First-principles data

formula & symmetry & theory & result \\
\hline
Ca2PdZn2 & Immm, No. 71 & DFT (PBEsol) & unit cell volume (Z = 2) 212.3 Å³; volume per atom 21.23 Å³ \\
Mg6NbPb3Ti2 & C2/m, No. 12 & HISS & unit cell volume (Z = 2) 487.8 Å³ \\
Pb2Hg3S4Se & Imm2 & r2SCAN meta-GGA & conventional cell volume 608.5 Å³; number of atoms in the cell 20; volume per atom 30.42 Å³ \\
HfTa2N2 & R-3m & r2SCAN meta-GGA & volume of the unit cell (hexagonal axes) 189.8 Å³; number of formula units Z 3 \\
AuBiSn & F-43m, No. 216 & DFT (PBEsol) & unit cell volume 317.7 Å³; number of formula units Z 4; volume per atom 26.48 Å³ \\
cerussite (lead(II) carbonate) & - & MACE-MPA-0 (a learned potential that was trained on PBE), at its own relaxed structure and not DFT's & unit cell volume 287.2 Å³; number of atoms in the cell 20 \\
Rb2AgBr7 & I4/mmm & DFT-LDA & conventional cell volume 644.0 Å³; number of formula units Z 2; volume per atom 32.20 Å³ \\
Cr3Na2O8Si2 & P4, No. 75 & r²SCAN+U & conventional cell volume (15 atoms) 183.5 Å³ \\
PoZr35 & P-6m2, No. 187 & r2SCAN meta-GGA & conventional cell volume 846.7 Å³; number of atoms in the cell 36; volume per atom 23.52 Å³ \\
B-type Sc2O3 & C2/m & DFT (PBEsol) & cell volume V (Z = 6) 329.0 Å³; volume per atom 10.97 Å³ \\
L12 Pt3Ga & Pm-3m & HSE06 hybrid DFT & cell volume V (Z = 1) 59.28 Å³ \\
ordered In0.25Al0.75P & Pm, No. 6 & DFT-LDA & volume of the conventional unit cell (8 atoms) 169.0 Å³ \\
AuCoO2 & P63/mmc, No. 194 & r²SCAN+U & volume of the conventional unit cell (Z = 4) 175.8 Å³ \\
Ba2MgSbO6 & Fm-3m & DFT (PBEsol) & unit cell volume 543.3 Å³; number of formula units Z 4 \\
Au2CuSb4 & R-3m & AM05 & conventional cell volume (hexagonal axes) 480.4 Å³; number of atoms in the cell 21 \\
Se4Ta & C2/c, No. 15 & r²SCAN+rVV10 & conventional cell volume 961.6 Å³; number of formula units Z 8 \\